Simulation summary

crystal & symmetry & functional & remark & result \\
\hline
ZrTi$_2$VSi$_4$ & Pmmm, #47 & r2SCAN & - & unit-cell volume (8 atoms) 119.1 Å³ \\
Fr2OsCl6 & Fm-3m & r2SCAN+rVV10 & - & unit-cell volume (Z = 4) 1089 Å³ \\
NbRu$_5$Al$_4$ & P4/mmm, #123 & TM & - & unit-cell volume (Z = 1) 137.9 Å³ \\
KHSe & R3m, #160 & PET-OMAD-S (machine-learned potential) & - & unit-cell volume (hexagonal axes, Z = 3) 222.0 Å³ \\
BiAsO$_3$ & P2$_1$/m, #11 & r2SCAN & - & unit-cell volume 145.3 Å³; number of formula units Z 2 \\
Hf3Ti3Mo2Ga4 & C2/m & r2SCAN & - & unit-cell volume 406.4 Å³; number of atoms in the cell 24 \\
LuNi4Si & Cmmm & r2SCAN & - & unit-cell volume (Z = 2) 155.3 Å³ \\
Si$_4$CGe$_3$ & Amm2, #38 & r2SCAN & - & unit-cell volume (Z = 2) 295.2 Å³ \\
La2H2Se & P-3m1 & r2SCAN & - & unit-cell volume 102.7 Å³; number of formula units Z 1; volume per atom 20.54 Å³ \\
Ti$_4$NiCu & P4/mmm, #123 & PBEsol & - & unit-cell volume 86.92 Å³; number of formula units Z 1 \\
Cd$_3$Mg$_3$S$_2$Se$_4$ & P3m1, #156 & r2SCAN+D3(BJ)-ATM & - & unit-cell volume 312.3 Å³; number of atoms in the cell 12 \\
zinc-blende scandium nitride & - & rev-vdW-DF2 & - & unit-cell volume (8 atoms) 115.4 Å³ \\
malayaite (CaSnSiO$_5$) & - & rigid-ion Morse (force field) & - & unit-cell volume 400.1 Å³; number of atoms in the cell 32 \\
MnNi$_4$Co$_5$ & P3m1, #156 & PBEsol & - & unit-cell volume (10 atoms) 103.3 Å³; volume per atom 10.33 Å³ \\
Mg4Rh4PbSi3 & I4mm & PET-MAD-S 1.6 (machine-learned potential) & - & unit-cell volume (24 atoms) 417.3 Å³; volume per atom 17.39 Å³ \\
Sb$_4$S$_3$Se$_3$ & Pmc2$_1$, #26 & PBE+D3(BJ) & - & unit-cell volume 493.0 Å³; number of atoms in the cell 20 \\
InAlZnO4 & R3m & MACE-MPA-0+D3(BJ) (machine-learned potential) & - & unit-cell volume (hexagonal axes, Z = 3) 239.8 Å³ \\
Rb$_4$GaI$_5$ & I4, #79 & MACE-MPA-0 (machine-learned potential) & - & unit-cell volume (Z = 2) 994.5 Å³; volume per atom 49.72 Å³ \\
Cs$_2$PbCl$_2$At$_2$ & I4/mmm, #139 & PET-MAD-S 1.6 (machine-learned potential) & - & unit-cell volume (Z = 2) 639.8 Å³; volume per atom 45.70 Å³ \\
Zn$_6$O$_5$F$_2$ & I$\bar{4}$m2, #119 & r2SCAN & - & unit-cell volume 311.2 Å³; number of formula units Z 2 \\
α-germanium nitride & - & PBEsol & - & unit-cell volume 349.1 Å³; number of formula units Z 4 \\
Zn$_2$Cd$_3$In$_2$S$_8$ & F222, #22 & r2SCAN & - & unit-cell volume 1445 Å³; number of formula units Z 4 \\
CaLaCrVO$_6$ & Pc, #7 & r2SCAN+U & - & unit-cell volume 226.2 Å³; number of formula units Z 2 \\
MoTaV$_2$Ge$_2$ & P4mm, #99 & PBEsol & - & unit-cell volume (Z = 1) 87.58 Å³ \\
NiPdPuO$_6$ & P$\bar{3}$1c, #163 & r2SCAN+U & - & unit-cell volume (18 atoms) 206.8 Å³; volume per atom 11.49 Å³ \\
Pt$_3$CTe & P2$_1$/c, #14 & r2SCAN+rVV10 & - & unit-cell volume (60 atoms) 1076 Å³ \\
Ba$_3$MnN$_3$ & P6$_3$/m, #176 & PBEsol & - & unit-cell volume 304.2 Å³; number of atoms in the cell 14; volume per atom 21.73 Å³ \\
Na$_4$C$_4$P$_3$N & Fmm2, #42 & PBEsol & - & unit-cell volume (Z = 4) 980.8 Å³; volume per atom 20.43 Å³ \\
beta-quartz germanium dioxide & - & PBEsol & - & unit-cell volume 150.5 Å³; number of formula units Z 3; volume per atom 16.73 Å³ \\
Zn$_2$SSe & P3m1, #156 & Stillinger-Weber (force field) & - & unit-cell volume (4 atoms) 85.70 Å³; volume per atom 21.42 Å³ \\
Tl$_4$Ta$_2$S$_{11}$ & P$\bar{1}$, #2 & RPBE & it relaxed far from the starting structure & unit-cell volume (34 atoms) 1187 Å³ \\
Ag$_4$SbS$_5$ & I4/m, #87 & r2SCAN & - & unit-cell volume (Z = 2) 386.2 Å³ \\